First-principles data

monoclinic O14Ta2Ti3W [P2_1/m], (001) face by HSE06, as a correction to r²SCAN+rVV10 -> surface ionisation energy by HSE06 9.61 eV, surface electron affinity by HSE06 at the most stable face 7.11 eV